First-principles data

orthorhombic TiGeO$_4$ [Cmmm]
functional: hybrid DFT (HSE06)
calculated smallest direct band-gap energy E$_g$,dir: 2.90 eV